1. HP2-silicon disulfide, silicon vacancy (V_Si), site 4e at 0.06 0.14 0.34: HSE06 transition level above valence band (+2/+1) 0.81 eV, transition level below conduction band (+2/+1) 3.05 eV, transition level above valence band (+1/0) 0.86 eV, transition level below conduction band (+1/0) 3.00 eV, transition level above valence band (0/-2) 2.87 eV, transition level below conduction band (0/-2) 0.99 eV
2. Zn2BeO3 (space group Imm2), Al on Zn's site: HSE06 transition level above valence band (+1/0) 3.52 eV, transition level below conduction band (+1/0) 0.06 eV